Computed values

When orthorhombic MnCrO4 (manganese chromate) in Cmcm is calculated with r²SCAN+U, the energy above hull is 68 meV/atom and the density is 3.74 g/cm³.
We ran r²SCAN+rVV10 on orthorhombic BaLaNiS3 in Cmcm and found that its energy above hull is 60 meV/atom, its cohesive energy is 5.35 eV/atom and its density is 4.87 g/cm³.
When C8H8O3 in P-1 is calculated with r²SCAN+rVV10, the energy above hull is 148 meV/atom, the cohesive energy is 5.07 eV/atom and the density is 1.52 g/cm³.
We ran r²SCAN on tetragonal Gd2Si2O7 (gadolinium pyrosilicate) in P41212 and found that its energy above hull is 12 meV/atom, its cohesive energy is 6.82 eV/atom and its density is 5.79 g/cm³. Measurements on Gd2Si2O7 (type E (orthorhombic), Pna21) find a density of 5.38 g/cm³ (powder, 293 K, pycnometer).
When monoclinic Na3Ac2USe6 in C2/m is calculated with r²SCAN+rVV10, the energy above hull is 10 meV/atom, the cohesive energy is 4.62 eV/atom, the density is 5.90 g/cm³ and the formation energy with spin-orbit coupling is -1.832 eV/atom.
We ran r²SCAN+rVV10 on orthorhombic C13H11ClCuN3 in Cmc21 and found that its energy above hull is 166 meV/atom, its cohesive energy is 5.12 eV/atom and its density is 1.80 g/cm³.
We ran r²SCAN+rVV10 on AgTeO4 in P2/m and found that its energy above hull is 95 meV/atom, its cohesive energy is 3.54 eV/atom, its density is 6.34 g/cm³ and its formation energy with spin-orbit coupling is -0.689 eV/atom.
We ran r²SCAN+rVV10 on orthorhombic TlH2I in Pmmn and found that its energy above hull is 29 meV/atom, its cohesive energy is 2.45 eV/atom, its density is 5.57 g/cm³ and its formation energy with spin-orbit coupling is -0.293 eV/atom.
When monoclinic Ca4AcO(BO3)3 in Cm is calculated with r²SCAN, the energy above hull is 22 meV/atom, the cohesive energy is 6.47 eV/atom, the density is 4.04 g/cm³ and the formation energy with spin-orbit coupling is -3.198 eV/atom.
We ran r²SCAN+rVV10 on triclinic C12H8Cl2N2O5 in P-1 and found that its energy above hull is 381 meV/atom, its cohesive energy is 5.02 eV/atom and its density is 1.80 g/cm³.
When orthorhombic Rb2MnV2O6Cl2 in Iba2 is calculated with r²SCAN+U, the energy above hull is 16 meV/atom and the density is 3.27 g/cm³.
We ran r²SCAN on CaBiCuS3 in P21/m and found that its energy above hull is 57 meV/atom, its cohesive energy is 3.86 eV/atom, its density is 5.07 g/cm³ and its formation energy with spin-orbit coupling is -0.943 eV/atom.